Calculated properties

PtTa (R-3m)
functional: DFT (PBEsol)
volume of the conventional unit cell (hexagonal axes, 6 atoms): 96.76 Å³

BiCa6AsN2 (P4/mmm)
functional: r2SCAN+rVV10
volume of the conventional unit cell: 220.4 Å³
number of formula units Z: 1

AuMgAs (P6_3/mmc)
functional: DFT (PBEsol)
volume of the conventional unit cell (6 atoms): 116.7 Å³

Mo2NbS3Se3 (P3m1)
functional: rev-vdW-DF2
volume of the conventional unit cell (9 atoms): 175.1 Å³

h-ScN
functional: DFT (PBEsol)
volume of the conventional unit cell (Z = 2): 52.51 Å³
volume per atom: 13.13 Å³

PbHfO4 (P-4m2)
functional: DFT (PBE)
volume of the conventional unit cell: 74.81 Å³
number of formula units Z: 1

V2ZnO6 (Amm2)
functional: OFR2
volume of the conventional unit cell (Z = 2): 266.1 Å³
volume per atom: 14.78 Å³

Mn3CrV2 (R-3m)
functional: r2SCAN meta-GGA
volume of the conventional unit cell (hexagonal axes, Z = 3): 211.2 Å³

PtRh2Mg3 (Cmmm)
functional: r2SCAN meta-GGA
volume of the conventional unit cell: 179.0 Å³
number of atoms in the cell: 12
volume per atom: 14.92 Å³

Cu2Sr2SiGe (Pmm2)
functional: DFT (PBEsol)
volume of the conventional unit cell (6 atoms): 134.2 Å³

TiCdCu2S2Se2 (C2)
functional: PET-OMAD-S (machine-learned potential)
volume of the conventional unit cell: 336.3 Å³
number of formula units Z: 2

Ni2GeSi (P2_1/m)
functional: SevenNet-0 (machine-learned potential)
volume of the conventional unit cell: 103.2 Å³
number of formula units Z: 2
volume per atom: 12.89 Å³

MgRuCoSi (F-43m)
functional: DFT (PBEsol)
volume of the conventional unit cell: 195.0 Å³
number of atoms in the cell: 16

Rh4LaSr (F-43m)
functional: r2SCAN meta-GGA
volume of the conventional unit cell: 451.7 Å³
number of atoms in the cell: 24

Ti2MgB6 (P6/mmm)
functional: r2SCAN meta-GGA
volume of the conventional unit cell: 79.83 Å³
number of formula units Z: 1

Y2MgSe4 (Fd-3m)
functional: r2SCAN meta-GGA
volume of the conventional unit cell (56 atoms): 1575 Å³